Computed values

At the r²SCAN+rVV10 level, C3H8N2S2 (P21/c) shows a formation energy of -0.18 eV per atom.
According to r2SCAN meta-GGA, orthorhombic intermetallic MoCrNiRu (Pmmm, no. 47) has a Neel temperature of 443 K, a mean field temperature of 543 K and a magnon bandwidth of 383 meV.
According to r2SCAN meta-GGA, orthorhombic intermetallic Pd₅CuGa₆ (Cmmm, no. 65) has a plasma frequency of 6.28 eV, a rms Fermi velocity of 9.01 ×10⁵ m/s, a resistivity times mean free path of 11.6 ×10⁻¹⁶ Ω m², a lowest plasma frequency of 5.76 eV, a highest plasma frequency of 6.53 eV and a resistivity times mean free path along best axis of 10.9 ×10⁻¹⁶ Ω m².
At the r2SCAN meta-GGA level, monoclinic palladium bismuth telluride Pd₇Bi₂Te₂ (C2/m, no. 12) shows a unscreened plasma energy of free electrons of 3.60 eV, a least unscreened plasma energy over polarisations of 3.23 eV, a lowest plasmon of 14.58 eV, a plasmonic quality −ε1/ε2 at 633 nm of 0.07, a sunlight absorbed by an opaque piece of 42 % and a daylight through a 10 nm film of 26 %.
According to r2SCAN meta-GGA, monoclinic scandium hafnium nitride Sc₅HfN₆ (C2/m, no. 12) has a shear modulus of 177 GPa and a Young's modulus of 421 GPa.
At the r2SCAN meta-GGA level, CaAg2In (P63/mmc) shows an interband ε2 (0.5 eV) of 79, an interband ε2 (0.75 eV) of 61, an interband ε2 (1 eV) of 27, an interband ε2 (1.25 eV) of 14, an interband ε2 (1.5 eV) of 8.6 and an interband ε2 (2 eV) of 5.2.
According to r2SCAN meta-GGA, Ce5Ga2Ge (I4/mcm) has a mean Bader basin volume (Ce) of 24.8 Å³, a mean Bader basin volume (Ga) of 27.6 Å³ and a mean Bader basin volume (Ge) of 29.6 Å³.
At the r2SCAN meta-GGA level, tetragonal silver iridium oxide Ag₃IrO₄ (P4₁22, no. 91) shows an energy above hull of 54 meV/atom, a cohesive energy of 3.79 eV/atom, a density of 8.91 g/cm³ and a formation energy with spin-orbit coupling of -0.412 eV/atom.